{"compound": "Li₆LaPd₂", "space_group": "P4/mmm", "method": "r2SCAN", "electron population outside the atomic regions per formula unit": 2.36}